Computed values

According to r2SCAN, harmonic, at constant volume, Eu₃InO (Pm3̄m) has a harmonic heat capacity at 298 K by r2SCAN of 120.0 J/(mol K). According to GGA-PBEsol, ikunolite (Bi4S3) (R-3m) has a lowest optical phonon at the zone centre (negative if imaginary) of 26.11 cm⁻¹, a mean linear thermal expansion coefficient at 300 K of 15.20 10⁻⁶/K, a mean Grüneisen parameter at 300 K of 1.228, a heat capacity at constant pressure at 300 K of 172.69 J/(mol K) and an entropy at 298.15 K of 314.09 J/(mol K). According to r²SCAN, Ag₅BiO₅ (C2/m) has an energy above hull of 49 meV/atom, a cohesive energy of 3.18 eV/atom, a states at Fermi level of 0.22 per eV per atom, an unenhanced Sommerfeld coefficient of 5.7 mJ/(mol K²), a density of 8.58 g/cm³ and a formation energy with spin-orbit coupling of -0.330 eV/atom. At the r²SCAN level, Pd₂In (Pnma) shows a vibrational entropy (50 K) of 15.9 J/(mol K), a vibrational entropy (100 K) of 47.1 J/(mol K), a vibrational entropy (200 K) of 91.8 J/(mol K), a vibrational entropy (298 K) of 120.3 J/(mol K), a vibrational entropy (600 K) of 171.6 J/(mol K) and a vibrational entropy (1000 K) of 209.7 J/(mol K). At the GGA-PBEsol level, LaYP2 (P4/mmm) shows a mean linear thermal expansion coefficient at 300 K of 9.631 10⁻⁶/K, a mean Grüneisen parameter at 300 K of 1.506, a heat capacity at constant pressure at 300 K of 94.56 J/(mol K) and an entropy at 298.15 K of 123.72 J/(mol K). According to r2SCAN, harmonic, CaIr2Si2 (Pnma) has a ratio of the lowest phonon gap's upper edge to its lower (1 if there is no gap) by r2SCAN of 1.23, a zero-point energy by r2SCAN of 40.6 meV per atom and a vibrational entropy at 298 K by r2SCAN of 149.0 J/(mol K). At the PBEsol+DMFT level, Sc₃Ni₂Zn (P4/mmm) shows an electronic heat capacity coefficient γ of 11.112 mJ/(mol K²). Experimentally, CaNi5 (P6/mmm) has a density of 6.61 g/cm³ (CaCu5 type, calculated from lattice parameters). At the r²SCAN level, CaNi5 (P6/mmm) shows an energy above hull of 1 meV/atom, a cohesive energy of 4.30 eV/atom, a states at Fermi level of 0.87 per eV per atom, an unenhanced Sommerfeld coefficient of 12.30 mJ/(mol K²) and a density of 6.90 g/cm³.